r2SCAN+rVV10 run on Sr₃Ag₈TiNb₃O₁₃ (P1̄, triclinic) finished: net moment per formula unit = 0.00 μB
DFT-r2SCAN run on Zn₃MnS₄ (P3m1, trigonal) finished: net moment = 0.00 μB/formula unit
DFT-r2SCAN run on CoHf3Te6 (R-3) finished: total magnetic moment = 1.97 μB/formula unit
DFT-r2SCAN run on AcPuO5H (C2/c) finished: magnetic moment = 0.00 μB/formula unit
rev-vdW-DF2 run on β-iron monoboride finished: magnetic moment = 1.11 μB per formula unit
DFT-PBE run on Li₃AgI₄ (Pmn2₁, orthorhombic) finished: magnetic moment = 0.00 μB/formula unit
DFT-r2SCAN run on Hf₄NiIr (F4̄3m, cubic) finished: net moment = 0.00 μB/formula unit
DFT-r2SCAN run on La₂Cu₁₅Al₂ (R3̄m, rhombohedral) finished: net magnetic moment = 0.00 μB/formula unit
DFT-HSE06 run on VZnGa (P6₃/mmc, hexagonal) (remark: another spin order may be lower) finished: total magnetic moment per formula unit = 2.17 μB
DFT-r2SCAN run on Nb₄WRe₂Ru (I4/mmm, tetragonal) finished: magnetic moment = 0.00 μB/formula unit
DFT-HSE06 run on PbNiIO₆ (P312, trigonal) (remark: the magnetic order is undecided) finished: net magnetic moment per formula unit = 1.00 μB
DFT-r2SCAN run on Ca₃Cr₂O₇ (Cmc2₁, orthorhombic) finished: magnetic moment per formula unit = 0.00 μB
r2SCAN+rVV10 run on HgC₂NH₈Br₃ (P2₁/m, monoclinic) finished: magnetic moment = 0.00 μB per formula unit
DFT-r2SCAN run on Y₆CoAs₂ (Imm2, orthorhombic) finished: magnetic moment = 3.77 μB/formula unit
vdW-DF-C09 run on NiFe2 (Fm-3m) (remark: another spin order may be lower) finished: total spin moment = 6.37 μB/formula unit
DFT-HSE06 run on ZnGeAsP (Pmc2₁, orthorhombic) finished: net magnetic moment = 0.00 μB per formula unit
r2SCAN-L run on Ru₃Ag₂Co₇ (P3m1, trigonal) (remark: another spin order may be lower) finished: total spin moment = 10.95 μB/formula unit
r2SCAN+rVV10 run on LaVP₂ (Pcca, orthorhombic) finished: total spin moment = 0.35 μB/formula unit
DFT-r2SCAN run on Mo₃MnCo₂B₄ (Pmm2, orthorhombic) finished: magnetic moment per formula unit = 1.78 μB
DFT-r2SCAN run on La₂SbSe (R3̄m, rhombohedral) finished: magnetic moment = 0.00 μB per formula unit
r2SCAN+D3(BJ) run on VWS₂Se₂ (P3̄m1, trigonal) (remark: another spin order may be lower) finished: total magnetic moment = 0.96 μB per formula unit
DFT-r2SCAN run on α-Si3N4 (P31c) finished: total magnetic moment = 0.00 μB per formula unit
DFT-r2SCAN run on Gd2O3 (R-3c) finished: magnetic moment per formula unit = 0.00 μB
DFT-HSE06 run on Co₃NiSiGe (Pmn2₁, orthorhombic) (remark: another spin order may be lower) finished: net magnetic moment per formula unit = 3.76 μB
DFT-HSE06 run on EuPtAgGe₂ (I4̄m2, tetragonal) (remark: not the ground state) finished: net moment per formula unit = 7.15 μB
PBEsol+SOC run on IrRuNi2Si2 (P4mm) finished: total magnetic moment = 0.26 μB per formula unit
DFT-PBE run on LiScNi₆C₂ (Fm3̄m, cubic) finished: net moment per formula unit = 0.67 μB
DFT-PBEsol run on Ru₃CuCo₃ (R3m, rhombohedral) (remark: another spin order may be lower) finished: net moment per formula unit = 3.43 μB
DFT-r2SCAN run on Re3C (P-3m1) finished: total spin moment = 0.00 μB/formula unit
DFT-r2SCAN run on In₂SnS₄ (P3m1, trigonal) finished: magnetic moment per formula unit = 0.00 μB
r2SCAN+rVV10 run on Zn₂InCrS₅ (Pc, monoclinic) (remark: the magnetic order is undecided) finished: net magnetic moment per formula unit = 3.00 μB
DFT-r2SCAN run on Pa₂Cu₃Al (P6₃/mmc, hexagonal) finished: magnetic moment per formula unit = 2.00 μB